DFT results

## monoclinic SrMg2NiF8 in P2/m
HISS results
highest spin moment of any atom: 1.822 μB